First-principles data

With PET-OMat-S (machine-learned potential), we obtain for the Cu-Au-Ag-In compound CuAu2AgIn (space group #156) a cell volume (Z = 1) of 96.73 Å³.
With PET-MAD-S 1.6+D3(BJ) (machine-learned potential), we obtain for HfGeZrTiO8 (space group #82) a volume of the conventional unit cell (24 atoms) of 250.8 Å³ and a volume per atom of 10.45 Å³.
Calculations on Rb2Li2ThO4 (rubidium lithium thorium oxide) (space group #12) with MACE-MPA-0 (machine-learned potential) yield a unit cell volume (Z = 2) of 301.2 Å³.
Calculations on the V-Rh compound VRh3 (space group #59) with r²SCAN yield a unit cell volume of 107.6 Å³ and a number of atoms in the cell of 8.
Calculations on Na4AlSbO6 (space group #5) with r²SCAN yield a conventional cell volume of 262.6 Å³, a number of atoms in the cell of 24 and a volume per atom of 10.94 Å³.
With r²SCAN, we obtain for CsNb18C9O6 (space group #162) a unit-cell volume of 503.9 Å³ and a number of formula units Z of 1.
With r²SCAN, we obtain for the Ti-Ir-In compound Ti2Ir2In (space group #127) a volume of the conventional unit cell (10 atoms) of 165.4 Å³.
With r²SCAN, we obtain for TiNi6Si (titanium nickel silicide) (space group #225) a cell volume V of 350.1 Å³ and a number of formula units Z of 4.